## LiIn2Ge [Fm-3m]
PET-MAD-S 1.6 (machine-learned potential) results
remark: without LO-TO splitting
highest optical phonon frequency at Γ: 212 1/cm